[TASK] B6La4O15 (#15): calculated energy difference ΔE_g between the smallest direct and fundamental band gaps in TASK = 0.02 eV